When a film of YPd3(110) on InGaAs2(100) [zincblende (110)] is calculated with r2SCAN+rVV10, the shortest distance across the interface is 2.40 angstrom and the dipole-induced potential shift at the interface is -0.26 eV.

When ZrNiAgSi2 [I-4m2] is calculated with AM05, the mean atomic volume is 15.0 A^3/atom.

We ran r2SCAN+rVV10 on Cc Cu2SiSe3(010) on Fd-3m Ge(110) and found that its interfacial work of separation is 1.69 J m-2, its shortest distance across the interface is 2.31 angstrom and its dipole-induced potential shift at the interface is 0.229 eV.

We ran r2SCAN+U on Rb2Cr(SO4)2·6H2O [No. 14] and found that its separation of the two highest valence bands in the VBM spin channel is 0.00 eV.

We ran r2SCAN+U on BaW(PO4)2 [No. 12] and found that its calculated minimum direct band gap is 2.00 eV and its calculated band gap in the presence of spin-orbit coupling is 2.04 eV.

When barium calcium germanide (BaCa4Ge3) [No. 123] is calculated with DFT (r2SCAN), the calculated band-gap energy is 0.00 eV.

We ran r2SCAN+rVV10 on SrCaTeSe [No. 160] and found that its specific heat cv at 298 K is 0.289 J/(g K).

We ran SevenNet-0 (machine-learned potential) on the Pt-Al compound Pt8Al [No. 139] (uniaxially strained by -3% along [001], zero transverse strain) and found that its strain energy per atom is 10.20 meV/atom and its uniaxial stress (tension positive) is -7.101 GPa.

We ran DFT (r2SCAN) on calcite-type ScBO3 and found that its energy above the convex hull is 0.0 meV/atom, its E_coh is 7.02 eV/atom and its ρ is 3.44 g/cm³. When it is measured, the density is 3.45 g/cm³ (calcite type).

When the Cr-Ir compound Cr5Ir [No. 65] is calculated with DFT (r2SCAN), the ωp is 3.01 eV, the rms Fermi velocity ⟨v_F²⟩^(1/2) is 2.71 ×10⁵ m/s, the ρ0λ product is 17.0 ×10⁻¹⁶ Ω m², the smallest intraband plasma frequency is 2.68 eV, the maximum plasma energy ħω_p is 3.16 eV and the figure of merit ρλ along the optimal transport axis is 15.7 ×10⁻¹⁶ Ω m².

When Ti6IrGa [Pm-3] is calculated with DFT (r2SCAN), the magnetization is 0.33 T and the spin polarization of the density of states at the Fermi level is -16 %.

When zinc indium gallium oxide (Zn4InGaO7) [No. 194] is calculated with DFT (LDA), the calculated band-gap energy is 0.99 eV. As measured, Zn4InGaO7 (amorphous) has an optical gap of 2.85 eV (298 K, nominal target composition, film Zn content differs, Tauc plot).

When the Ba-Pt-Cu-Al compound Ba2PtCuAl4 [No. 38] is calculated with DFT (r2SCAN), the shear modulus G is 32.2 GPa, the Young's modulus (Y) is 80.8 GPa, the negative ratio of transverse to axial strain is 0.26, the ρ is 5.52 g/cm³, the bulk modulus under hydrostatic loading is 53.9 GPa and the universal elastic anisotropy (AU) is 0.78.

We ran r2SCAN with spin–orbit coupling on valence-band holes in Al4SbAs3 [No. 215] (remark: The undoped crystal's own electrons and holes change the coefficient by 10 μV/K or more up to 10¹⁸ per cm³ at 900 K, and the second set's often at heavier doping and lower temperature too. Those values hang on the gap, and on giving electrons and holes the same relaxation time. r2SCAN usually makes a gap too narrow. HSE06 gives these bands a gap of 1.21 eV) and found that its thermopower S with 1e+18 carriers/cm³ at 300 K is 471 μV K⁻¹, its thermopower S with 1e+19 carriers/cm³ at 300 K is 277 μV K⁻¹, its thermopower S with 1e+20 carriers/cm³ at 300 K is 117 μV K⁻¹ and its thermopower S with 1e+21 carriers/cm³ at 300 K is 43 μV K⁻¹.

We ran r2SCAN+rVV10 with HSE06 band edges on the TiRe(110)/t-ZrO2(100) interface (remark: this method failed a lab check: a barrier's change between two metals on one substrate) and found that its Schottky barrier height for electrons is 1.26 eV and its Schottky barrier height for holes is 4.43 eV.

We ran DFT (r2SCAN) on sodium beryllium indium fluoride (NaBe2InF8) [No. 12] and found that its energy above the convex hull is 36 meV/atom, its E_coh is 4.67 eV/atom and its ρ is 3.31 g/cm³.

We ran DFT (r2SCAN) on the 99Ru Mössbauer parameters of Hf-Ti-Ru compound HfTi2Ru3 [No. 123] and found that its mean IS (vs. metallic Ru) is -0.01 mm/s.

When the 237Np Mössbauer parameters of rubidium neptunium sulfide (RbNpS2) [No. 194] is calculated with r2SCAN+rVV10, the Np isomer shift relative to NpAl2 is 23 mm/s.

We ran r2SCAN+U+rVV10 on Co(H3PO4)2(H2PO4)2 [No. 2] and found that its enthalpy of formation is -1.73 eV/atom.

When the Ca-Pd-Al compound Ca2PdAl3 [No. 194] is calculated with DFT (r2SCAN), the shear modulus G is 52.0 GPa, the Young's modulus (Y) is 126 GPa, the negative ratio of transverse to axial strain is 0.21, the ρ is 3.69 g/cm³, the bulk modulus under hydrostatic loading is 73.0 GPa and the universal elastic anisotropy (AU) is 0.01.

We ran r2SCAN with spin–orbit coupling on CuIn2AsTe2 [No. 119] (remark: The undoped crystal's own electrons and holes change the coefficient by 10 μV/K or more up to 10¹⁹ per cm³ at 300 K, up to 10¹⁹ at 600 K and up to 10²⁰ at 900 K, and the second set's often at heavier doping and lower temperature too. Those values, of which some even have their sign reversed, hang on the gap, and on giving electrons and holes the same relaxation time. r2SCAN usually makes a gap too narrow. HSE06 gives these bands a gap of 0.44 eV) and found that its Seebeck coefficient along a at zero doping and T = 600 K is -71 μV K⁻¹, its Seebeck coefficient along a at zero doping and T = 900 K is -82 μV K⁻¹ and its intrinsic Scc(900 K) is -100 μV K⁻¹.

When TiN(001) on MgTiO3(0001) (ilmenite structure) is calculated with r2SCAN+rVV10 with HSE06 band edges, the Schottky barrier height for electrons is 0.75 eV.

We ran DFT (r2SCAN) on cobalt iron nickel oxide (CoFeNiO4) [No. 74] and found that its lattice constant a is 5.754 angstrom, its lattice parameter b is 5.763 angstrom and its unit-cell parameter c is 8.267 angstrom.

When L12 La3In [Pm-3m] is calculated with DFT (r2SCAN), the La atomic magnetic moment μ(La) is 0.20 μB.

When the W-Fe-Ni compound WFe4Ni [No. 216] is calculated with DFT (r2SCAN), the calculated band gap in the presence of spin-orbit coupling is 0.00 eV.

We ran r2SCAN+U shifted to the HSE06 gap on rubidium cerium yttrium oxide (Rb3CeY2O6) [No. 12] and found that its calculated onset energy in excess of the band gap Eg is 0.42 eV, its direct absorption onset at α = 10 μm⁻¹ is 6.03 eV, its coefficient of direct absorption for 589 nm light is 0.00 per μm and its theoretical maximum power conversion efficiency of a 0.5 μm thick solar cell from direct absorption is 7.5 %.

When substitutional fluorine on the tellurium site in CaYCuTeSe2 [No. 63] (Δμ at the growth limit of lowest defect ΔHf) is calculated with r2SCAN+rVV10 with HSE06 band edges (remark: further charges may be stable), the E_f(q = +1, EF = E_VBM) is 1.78 eV and the E_f(q = -1, EF = E_VBM) is 3.61 eV.

When Mg3Nb6O11(01-12) deposited on molybdenum diselenide (0001), lattice match 2 is calculated with r2SCAN+rVV10 with HSE06 band edges, the valence band offset of Mg3Nb6O11 with respect to MoSe2 is 0.249 eV and the conduction band offset of Mg3Nb6O11 with respect to MoSe2 is 0.0288 eV.

We ran r2SCAN+rVV10 with HSE06 band edges on the LaPb3(110)/gallium phosphide (110) interface (remark: this method failed a lab check: a barrier's change between two metals on one substrate) and found that its Schottky barrier height for electrons is 1.31 eV and its Schottky barrier height for holes is 0.90 eV.

When lithium silver ruthenium chloride (Li2AgRuCl8) [No. 10] is calculated with DFT (r2SCAN), the calculated band-gap energy is 0.19 eV.

When Al as a dilute alloying solute in Sc-Pt-Zn compound ScPtZn [No. 63] is calculated with DFT (r2SCAN) (remark: it replaces Zn; with a chemical potential of -0.41 eV for the replaced atom), the solution enthalpy referenced to the pure solute element is -0.85 eV.

We ran DFT (r2SCAN) on a self-trapped hole polaron in lithium titanium oxide (Li2Ti6O13) [No. 12] and found that its trapping energy E_trap is 0.76 eV, its level position above the VBM is 1.76 eV and its lattice distortion energy is 1.00 eV.